AgInTeSe [I212121], gap: own, wavelength: 248, period: 100, width: 30, height: 150 by r2SCAN+rVV10, with independent particles -> index of refraction of the film at 248 nm 2.55, extinction coefficient κ of the film at a wavelength of 248 nm 1.75